Nb [Im-3m] was studied in PET-OMAD-S (machine-learned potential), where its volume of the conventional unit cell equals 35.08 Å³ and its number of atoms in the cell equals 2. Within r²SCAN+U+rVV10, AgBr6Ni [P-1] is found to have a volume of the conventional unit cell of 222.9 Å³, a number of formula units Z of 1 and a volume per atom of 27.86 Å³.